Ba3NiSb2O9 [P63mc] by r²SCAN+U => shortest Sb–O bond length 1.94 Å, shortest Ni–O bond length 2.04 Å, shortest Ba–O bond length 2.77 Å
LaPdGeP [No. 129] by r2SCAN => shortest Ge–P bond length 2.30 Å, shortest Pd–Ge bond length 2.49 Å, shortest La–P bond length 2.99 Å